First-principles data

r2SCAN predicts that RhLaNaH5 (P4/nmm) has an avg. Bader vol. (Na) of 9.9 Å^3, an avg. Bader vol. (La) of 22.5 Å^3, an avg. Bader vol. (Rh) of 21.8 Å^3 and an avg. Bader vol. (H) of 9.6 Å^3.
r2SCAN gives Ga4PdIr3 (P4/mmm) an avg. Bader vol. (Ir) of 18.5 Å^3, an avg. Bader vol. (Pd) of 15.5 Å^3 and an avg. Bader vol. (Ga) of 10.3 Å^3.
r2SCAN predicts that K5In3F14 (P4/mnc) has an avg. Bader vol. (K) of 20.1 Å^3, an avg. Bader vol. (In) of 11.2 Å^3 and an avg. Bader vol. (F) of 16.9 Å^3.
r2SCAN predicts that Zn3RuBa (Pm-3m) has an avg. Bader vol. (Ba) of 27.6 Å^3, an avg. Bader vol. (Ru) of 23.2 Å^3 and an avg. Bader vol. (Zn) of 21.5 Å^3.
r2SCAN predicts that Li8P2Se (Immm) has an avg. Bader vol. (Li) of 3.6 Å^3, an avg. Bader vol. (P) of 43.6 Å^3 and an avg. Bader vol. (Se) of 42.6 Å^3.
r2SCAN+rVV10 predicts that Sc3SeBr7 (P3m1) has an avg. Bader vol. (Sc) of 10.4 Å^3, an avg. Bader vol. (Se) of 34.8 Å^3 and an avg. Bader vol. (Br) of 35.6 Å^3.
r2SCAN gives Ba2Ag3Zn (Fmmm) an avg. Bader vol. (Ba) of 29.4 Å^3, an avg. Bader vol. (Ag) of 30.8 Å^3 and an avg. Bader vol. (Zn) of 25.4 Å^3.
r2SCAN predicts that Al5GaAg6 (C2/m) has an avg. Bader vol. (Ag) of 19.5 Å^3, an avg. Bader vol. (Ga) of 17.4 Å^3 and an avg. Bader vol. (Al) of 12.8 Å^3.